Computed values

[DFT (r2SCAN)] Nb2SnC MAX phase (space group P63/mmc): principal EFG component Vzz at the Nb site = 2.01 ×10²¹ V/m², EFG asymmetry parameter η at the Nb site = 0.00, unsigned quadrupole coupling constant (QCC) of Nb = 15.5 MHz, highest Nb NQR frequency = 2.59 MHz, principal EFG component Vzz at the Sn site = -25.7 ×10²¹ V/m², EFG asymmetry parameter η at the Sn site = 0.00
[DFT (r2SCAN)] Fe5SiB2 (space group I4/mcm, #140), at T = 300 K: frequency below which phonons contribute 50% of κL = 106 cm^-1, frequency below which phonons contribute 90% of κL = 220 cm^-1